Calculated properties

| Crystal | Symmetry | Method | Result |
|---|---|---|---|
| Dy<sub>2</sub>Rh<sub>2</sub>Sn | P4/mbm | DFT (PBE) | cell volume V 211.9 Å³; number of formula units Z 2 |
| Sc<sub>2</sub>S<sub>2</sub>Se | Immm | DFT (r2SCAN) | cell volume 228.8 Å³; number of atoms in the cell 10 |
| LuMn<sub>2</sub>O<sub>4</sub> | I4<sub>1</sub>/a | PBE+U | conventional cell volume (Z = 4) 311.6 Å³; volume per atom 11.13 Å³ |
| TaW | P4/nmm | DFT (r2SCAN) | unit cell volume 67.60 Å³; number of formula units Z 2 |